Crystal & Space group & System & Functional & Remark & Result \\
\hline
baddeleyite (ZrO2) & - & As incorporated on the O sublattice, at (0.43, 0.17, 0.66) on a 4e lattice site & HSE06 hybrid DFT & further charges may be stable & (+/3+) defect level above the top of the valence band 2.77 eV; (+/3+) defect level below the bottom of the conduction band 2.49 eV; (-/+) defect level above the top of the valence band 3.54 eV; (-/+) defect level below the bottom of the conduction band 1.71 eV \\
NbBaSbO6 & P-31c, trigonal & Sb vacancy & r²SCAN with HSE06 band edges & - & (5-/3-) defect level above the top of the valence band 3.49 eV; (5-/3-) defect level below the bottom of the conduction band 0.72 eV \\